Zr3Al2 [P42/mnm] by DFT (r2SCAN) -> imaginary dielectric function ε2 (interband only) at 0.5 eV 78, imaginary dielectric function ε2 (interband only) at 0.75 eV 39, imaginary dielectric function ε2 (interband only) at 1 eV 28, imaginary dielectric function ε2 (interband only) at 1.25 eV 22, imaginary dielectric function ε2 (interband only) at 1.5 eV 16, imaginary dielectric function ε2 (interband only) at 2 eV 13
CuEr3SiS7 [No. 173] by DFT (r2SCAN) -> C11 140 GPa, C12 45.1 GPa, C13 58.5 GPa, C33 80.4 GPa, C44 42.1 GPa
PbRbPSe4 [No. 11] by r²SCAN+rVV10 -> calculated band-gap energy 1.87 eV; vs measured: PbRbPSe4 (phase not stated): band gap 2.07 eV
Mn7P4 [No. 187] by hybrid DFT (HSE06) -> density of states within about 0.4 eV of the Fermi energy 0.275 states/eV per atom, spin polarisation of the electronic states near the Fermi level -14.60 %, highest spin magnetic moment among all atomic sites 4.077 μ_B
W2S3Se [No. 11], two-dimensional crystal, 1L nanosheet by rSCAN (remark: doubtful) -> surface electron affinity χ 4.11 eV
AmMnSr2O6 [No. 225] by r²SCAN+U -> magnetic moment per atom 0.00 μ_B/atom
Fe5Ni [P4/mmm] by DFT (r2SCAN) -> μ0M 2.40 T, degree of spin polarisation at the Fermi energy -59 %
MnNaAs [No. 129], evaluated at temperature T = 300 K by DFT (r2SCAN) -> phonon thermal conductivity 4.5 W m-1 K-1, lattice thermal conductivity κ_pure of isotopically pure material 4.5 W m-1 K-1, κL at 100 nm grain size 3.4 W m-1 K-1, phonon thermal diffusivity Dph 2.4 mm²/s, constant-volume volumetric heat capacity ρc_v 1.92 MJ/(m³ K), mode-heat-capacity-weighted average anharmonic linewidth as a percentage of frequency 1.2